First-principles data

- V3Sn in Pm-3n, on the lattice of V3Ge: optB86b-vdW magnetic moment per atom 0.00 Bohr magnetons per atom
- ScSn3Cl9 in R-3: r2SCAN+rVV10 magnetic moment per atom 0.00 Bohr magnetons per atom
- Y2ScSi2 in P4/mbm: r²SCAN magnetic moment per atom 0.12 Bohr magnetons per atom
- K4MgFeSe4 in I222, No. 23: r²SCAN magnetic moment per atom 0.00 Bohr magnetons per atom
- K2Hg2I in P63/mmc, No. 194: r2SCAN+rVV10 magnetic moment per atom 0.00 Bohr magnetons per atom
- In3O3(BO3) in R3, No. 146: r²SCAN magnetic moment per atom 0.00 Bohr magnetons per atom
- La3Sn in Pm-3n: r2SCAN+rVV10 magnetic moment per atom 0.28 Bohr magnetons per atom
- Li3TiS3I in Pm, No. 6: r2SCAN+rVV10 magnetic moment per atom 0.00 Bohr magnetons per atom